Simulation summary

We ran PBEsol, quasi-harmonic to first order on Li4MnZr2Cl12 (Cmmm) and found that its PBEsol coefficient of linear thermal expansion (CLTE) at 300 K, averaged over the three axes is 38.7 10⁻⁶/K, its average Grüneisen parameter at 300 K (PBEsol) is 1.23 and its PBEsol temperature derivative of pressure at constant volume at 300 K is 2.19 MPa/K.
We ran PBEsol, quasi-harmonic to first order on SrOsSi3 (I4mm) and found that its PBEsol coefficient of linear thermal expansion (CLTE) at 300 K, averaged over the three axes is 10.9 10⁻⁶/K, its mean linear CTE (300–1000 K, PBEsol) is 11.8 10⁻⁶/K, its average Grüneisen parameter at 300 K (PBEsol) is 1.63 and its PBEsol temperature derivative of pressure at constant volume at 300 K is 3.43 MPa/K.
We ran PBEsol, quasi-harmonic to first order on CdTl3Bi (I4mm) and found that its PBEsol coefficient of linear thermal expansion (CLTE) at 300 K, averaged over the three axes is 28.5 10⁻⁶/K, its average Grüneisen parameter at 300 K (PBEsol) is 2.13 and its PBEsol temperature derivative of pressure at constant volume at 300 K is 3.15 MPa/K.
We ran PBEsol, quasi-harmonic to first order on MoAlSi (P3212) and found that its PBEsol coefficient of linear thermal expansion (CLTE) at 300 K, averaged over the three axes is 7.3 10⁻⁶/K, its mean linear CTE (300–1000 K, PBEsol) is 8.2 10⁻⁶/K, its average Grüneisen parameter at 300 K (PBEsol) is 1.57 and its PBEsol temperature derivative of pressure at constant volume at 300 K is 4.03 MPa/K. In the lab, MoAlSi (TaSi2 type, P6222) shows a linear thermal expansion coefficient of 8.9 10⁻⁶/K (along a, mean up to 800 C, X-ray lattice parameters).
We ran PBEsol, quasi-harmonic to first order on MgTl (R-3m) and found that its PBEsol coefficient of linear thermal expansion (CLTE) at 300 K, averaged over the three axes is 29.2 10⁻⁶/K and its average Grüneisen parameter at 300 K (PBEsol) is 1.99.
We ran PBEsol, quasi-harmonic to first order on trigonal Li2CuZn3 (P-3m1) and found that its PBEsol coefficient of linear thermal expansion (CLTE) at 300 K, averaged over the three axes is 27.1 10⁻⁶/K, its average Grüneisen parameter at 300 K (PBEsol) is 1.87 and its PBEsol temperature derivative of pressure at constant volume at 300 K is 5.38 MPa/K.
We ran PBEsol, quasi-harmonic to first order on MgHfN2 (I41/amd) and found that its PBEsol coefficient of linear thermal expansion (CLTE) at 300 K, averaged over the three axes is 9.0 10⁻⁶/K, its mean linear CTE (300–1000 K, PBEsol) is 10.4 10⁻⁶/K and its average Grüneisen parameter at 300 K (PBEsol) is 1.81.
We ran PBEsol, quasi-harmonic to first order on cubic ThB6 (thorium hexaboride) (Pm-3m) and found that its PBEsol coefficient of linear thermal expansion (CLTE) at 300 K, averaged over the three axes is 5.8 10⁻⁶/K, its mean linear CTE (300–1000 K, PBEsol) is 7.8 10⁻⁶/K, its average Grüneisen parameter at 300 K (PBEsol) is 1.45 and its PBEsol temperature derivative of pressure at constant volume at 300 K is 3.46 MPa/K.
We ran PBEsol, quasi-harmonic to first order on tetragonal Tm2AlGe2 (P4/mbm) and found that its PBEsol coefficient of linear thermal expansion (CLTE) at 300 K, averaged over the three axes is 14.6 10⁻⁶/K, its mean linear CTE (300–1000 K, PBEsol) is 15.4 10⁻⁶/K, its average Grüneisen parameter at 300 K (PBEsol) is 1.88 and its PBEsol temperature derivative of pressure at constant volume at 300 K is 3.78 MPa/K.
When tetragonal Ag2AuIn5Bi (I-4m2) is calculated with PBEsol, quasi-harmonic to first order, the PBEsol coefficient of linear thermal expansion (CLTE) at 300 K, averaged over the three axes is 18.3 10⁻⁶/K, the average Grüneisen parameter at 300 K (PBEsol) is 2.00 and the PBEsol temperature derivative of pressure at constant volume at 300 K is 3.36 MPa/K.
We ran PBEsol, quasi-harmonic to first order on CaBe2Ge2-type PrNi2As2 and found that its PBEsol coefficient of linear thermal expansion (CLTE) at 300 K, averaged over the three axes is 12.3 10⁻⁶/K, its mean linear CTE (300–1000 K, PBEsol) is 12.9 10⁻⁶/K, its average Grüneisen parameter at 300 K (PBEsol) is 2.00 and its PBEsol temperature derivative of pressure at constant volume at 300 K is 4.85 MPa/K.
We ran PBEsol, quasi-harmonic to first order on trigonal ZrRh2P2 (P-3m1) and found that its PBEsol coefficient of linear thermal expansion (CLTE) at 300 K, averaged over the three axes is 7.8 10⁻⁶/K, its mean linear CTE (300–1000 K, PBEsol) is 8.6 10⁻⁶/K, its average Grüneisen parameter at 300 K (PBEsol) is 1.83 and its PBEsol temperature derivative of pressure at constant volume at 300 K is 4.42 MPa/K.
We ran PBEsol, quasi-harmonic to first order on Heusler Ni2ZrIn and found that its PBEsol coefficient of linear thermal expansion (CLTE) at 300 K, averaged over the three axes is 12.2 10⁻⁶/K, its mean linear CTE (300–1000 K, PBEsol) is 12.7 10⁻⁶/K, its average Grüneisen parameter at 300 K (PBEsol) is 2.12 and its PBEsol temperature derivative of pressure at constant volume at 300 K is 5.66 MPa/K.
We ran PBEsol, quasi-harmonic to first order on tetragonal NbZnSb (P4/nmm) and found that its PBEsol coefficient of linear thermal expansion (CLTE) at 300 K, averaged over the three axes is 11.3 10⁻⁶/K, its mean linear CTE (300–1000 K, PBEsol) is 12.0 10⁻⁶/K, its average Grüneisen parameter at 300 K (PBEsol) is 1.82 and its PBEsol temperature derivative of pressure at constant volume at 300 K is 3.92 MPa/K.
We ran PBEsol, quasi-harmonic to first order on Lu2ThS4 (P2/m) and found that its PBEsol coefficient of linear thermal expansion (CLTE) at 300 K, averaged over the three axes is 8.2 10⁻⁶/K, its mean linear CTE (300–1000 K, PBEsol) is 8.9 10⁻⁶/K and its average Grüneisen parameter at 300 K (PBEsol) is 1.13.
We ran PBEsol, quasi-harmonic to first order on trigonal MgV2CN2 (P-3m1) and found that its PBEsol coefficient of linear thermal expansion (CLTE) at 300 K, averaged over the three axes is 9.2 10⁻⁶/K, its mean linear CTE (300–1000 K, PBEsol) is 11.1 10⁻⁶/K, its average Grüneisen parameter at 300 K (PBEsol) is 2.10 and its PBEsol temperature derivative of pressure at constant volume at 300 K is 6.97 MPa/K.
When cubic Os3Ge7 (Im-3m) is calculated with PBEsol, quasi-harmonic to first order, the PBEsol coefficient of linear thermal expansion (CLTE) at 300 K, averaged over the three axes is 8.2 10⁻⁶/K, the mean linear CTE (300–1000 K, PBEsol) is 8.5 10⁻⁶/K, the average Grüneisen parameter at 300 K (PBEsol) is 1.65 and the PBEsol temperature derivative of pressure at constant volume at 300 K is 3.98 MPa/K.
We ran PBEsol, quasi-harmonic to first order on tetragonal CaCu2Si2 (I4/mmm) and found that its PBEsol coefficient of linear thermal expansion (CLTE) at 300 K, averaged over the three axes is 13.3 10⁻⁶/K, its mean linear CTE (300–1000 K, PBEsol) is 14.3 10⁻⁶/K, its average Grüneisen parameter at 300 K (PBEsol) is 1.66 and its PBEsol temperature derivative of pressure at constant volume at 300 K is 3.96 MPa/K.
When tetragonal YbAg2Si2 (I4/mmm) is calculated with PBEsol, quasi-harmonic to first order, the PBEsol coefficient of linear thermal expansion (CLTE) at 300 K, averaged over the three axes is 14.0 10⁻⁶/K, the mean linear CTE (300–1000 K, PBEsol) is 14.8 10⁻⁶/K, the average Grüneisen parameter at 300 K (PBEsol) is 1.85 and the PBEsol temperature derivative of pressure at constant volume at 300 K is 4.01 MPa/K.
We ran PBEsol, quasi-harmonic to first order on cubic Cs2NaRhF6 (Fm-3m) and found that its PBEsol coefficient of linear thermal expansion (CLTE) at 300 K, averaged over the three axes is 31.8 10⁻⁶/K, its average Grüneisen parameter at 300 K (PBEsol) is 1.67 and its PBEsol temperature derivative of pressure at constant volume at 300 K is 3.71 MPa/K.
We ran PBEsol, quasi-harmonic to first order on orthorhombic BaSiN2 (Cmce) and found that its PBEsol coefficient of linear thermal expansion (CLTE) at 300 K, averaged over the three axes is 8.5 10⁻⁶/K, its mean linear CTE (300–1000 K, PBEsol) is 9.7 10⁻⁶/K, its average Grüneisen parameter at 300 K (PBEsol) is 1.26 and its PBEsol temperature derivative of pressure at constant volume at 300 K is 2.47 MPa/K.
When LuB2C2 (P4/mbm) is calculated with PBEsol, quasi-harmonic to first order, the PBEsol coefficient of linear thermal expansion (CLTE) at 300 K, averaged over the three axes is 6.7 10⁻⁶/K, the mean linear CTE (300–1000 K, PBEsol) is 8.3 10⁻⁶/K, the average Grüneisen parameter at 300 K (PBEsol) is 1.29 and the PBEsol temperature derivative of pressure at constant volume at 300 K is 3.26 MPa/K.